DFT results

layered perovskite Sr₂Nb₂O₇ (Cmc2₁)
functional: HSE06 hybrid DFT
cell volume V: 610.3 Å³
number of atoms in the cell: 44

rhombohedral LiAgCl₂ (R-3m)
functional: DFT-LDA
cell volume V (hexagonal axes, Z = 3): 212.7 Å³

LiLa2AgO2Te2 (P-4m2)
functional: DFT (PBEsol)
cell volume V (Z = 1): 168.7 Å³

ZnGeN2 (P63/mmc)
functional: N12
remark: doubtful: the cell isn't fully relaxed
cell volume V: 105.8 Å³
number of atoms in the cell: 8

tetragonal Li₂SrP₂ (I4/mmm)
functional: HSEsol
cell volume V (Z = 2): 179.3 Å³
volume per atom: 17.93 Å³

monoclinic Sc₃AlN₄ (C2/m)
functional: DFT (PBEsol)
cell volume V: 167.8 Å³
number of formula units Z: 2

AgPdO2 (Pmmm)
functional: rMS-RPBEl
cell volume V: 55.91 Å³
number of atoms in the cell: 4
volume per atom: 13.98 Å³

cubic VMnFeAl (F-43m)
functional: MACE-MPA-0 (machine-learned potential)
cell volume V (16 atoms): 190.5 Å³

rhombohedral PbZr(BO₃)₂ (R-3c)
functional: r2SCAN meta-GGA
cell volume V (hexagonal axes): 747.6 Å³
number of formula units Z: 6

hauerite (MnS₂)
functional: r²SCAN, at 300 K with vibrations
cell volume V: 225.0 Å³
number of formula units Z: 4

hexagonal Zr₄ZnSnC₂ (P-6m2)
functional: MACE-MPA-0 (machine-learned potential)
cell volume V (8 atoms): 140.5 Å³
volume per atom: 17.57 Å³

trigonal YZrSbO₆ (P-31c)
functional: r2SCAN meta-GGA
cell volume V (18 atoms): 239.6 Å³
volume per atom: 13.31 Å³

K3Nb2AsSe11 (Cc)
functional: optB88-vdW
cell volume V: 1901 Å³
number of formula units Z: 4
volume per atom: 27.95 Å³

cubic InAl₃As₄ (P-43m)
functional: DFT (PBEsol)
cell volume V: 192.9 Å³
number of formula units Z: 1
volume per atom: 24.11 Å³

Zr3SiO (Cmcm)
functional: MACE-MPA-0 (machine-learned potential)
cell volume V (20 atoms): 333.6 Å³

cubic Rb₂Pb₂O₃ (I2₁3)
functional: r2SCAN meta-GGA
cell volume V: 673.4 Å³
number of formula units Z: 4

tetragonal Ta₃Nb₅Mo₄ (I4/mmm)
functional: r2SCAN meta-GGA
cell volume V (24 atoms): 410.6 Å³

MnTe2 (Pa-3)
functional: MACE-MPA-0 (machine-learned potential)
cell volume V (Z = 4): 300.2 Å³

tetragonal Ga₂SiSe (I-42d)
functional: r²SCAN+D3(BJ)
cell volume V (16 atoms): 368.1 Å³

cubic Na₃Te (Pm-3m)
functional: DFT (PBE)
cell volume V: 115.0 Å³
number of atoms in the cell: 4

tetragonal Ba₂AuGaO₄ (P4/mmm)
functional: DFT (PBE)
cell volume V: 138.8 Å³
number of atoms in the cell: 8

tetragonal Ni₁₂Ag₃Sn (P4/mmm)
functional: r2SCAN meta-GGA
remark: doubtful
cell volume V (Z = 1): 196.4 Å³
volume per atom: 12.27 Å³

monoclinic YBS₃ (C2/m)
functional: PET-OMAD-S (machine-learned potential)
cell volume V: 350.6 Å³
number of atoms in the cell: 20

CaCd2 (Imma)
functional: r2SCAN meta-GGA
cell volume V: 312.0 Å³
number of formula units Z: 4
volume per atom: 26.00 Å³